Calculations on CsLiNpSe3 (Cmcm) with r2SCAN+rVV10 shifted to the HSE06 gap yield a refractive index at 589 nm (along a) of 2.80, a refractive index at 589 nm (along b) of 2.31 and a refractive index at 589 nm (along c) of 2.69.

With r2SCAN+rVV10 shifted to the HSE06 gap, we obtain for CsGdHgS3 (Cmcm) a refractive index at 589 nm (along a) of 2.41, a refractive index at 589 nm (along b) of 2.30 and a refractive index at 589 nm (along c) of 2.53.

With r2SCAN shifted to the HSE06 gap, we obtain for KLiPuS3 (Cmcm) a refractive index at 589 nm (along a) of 3.48, a refractive index at 589 nm (along b) of 2.24 and a refractive index at 589 nm (along c) of 3.30.

With r2SCAN shifted to the HSE06 gap, we obtain for Nd2OSeF2 (P63/m) a refractive index at 589 nm (across c) of 2.16 and a refractive index at 589 nm (along c) of 2.28.